DFT results

With r2SCAN with HSE06 band edges, we obtain for a Ti dopant on a Nb site in NbCuS₃ (space group Pnma) (in the growth regime where the defect forms most readily) a formation energy (E_F = E_g/2) of 0.28 eV.

Calculations on a Ta₂C (011̄1)/As₂SO₆ (001) junction with r2SCAN+rVV10 yield a shortest interatomic distance across the interface of 1.92 Å and an interface dipole potential step ΔV of -0.62 eV.

With r2SCAN+rVV10, we obtain for a perovskite CaSnO₃ (100)/CuInS₂ (110) junction a separation work of 1.22 J m⁻², a shortest interatomic distance across the interface of 2.14 Å and an interface dipole potential step ΔV of -0.146 eV.

Calculations on Ni3AuSn2 (space group P3m1) with DFT-r2SCAN (remark: doubtful) yield a total energy minus that of the P6/mmm configuration in which 67% of pairs are unlike of -19.03 meV atom⁻¹.